Crystal; Symmetry; Case; Method; Median free path (heat carriers) [nm]; Median speed (heat carriers) [km/s]; Median lifetime (heat carriers) [ps]
Mg2VO3; P-3m1; T = 600 K; r²SCAN+U; 10; 4.2; 2.6
α-RuP4; P21/c; T = 300 K; DFT-r2SCAN; 86; 4.2; 18
MgTaNbO6; P21212; T = 600 K; DFT-r2SCAN; 22; 2.9; 6.7
CaPdF6; P-31c; T = 300 K; DFT-r2SCAN; 9.6; 2.2; 4.5
Ca4TiN4; P-1; T = 600 K; DFT-r2SCAN; 10; 3.8; 2.7
Ta4Rh5Sb5; I-4; T = 300 K; DFT-r2SCAN; 130; 2.4; 44
Li4SrP2; R-3m; T = 300 K; DFT-r2SCAN; 23; 3.5; 6.6
Sr2MnSn2O8; C2/m; T = 600 K; r²SCAN+U; 35; 3.0; 10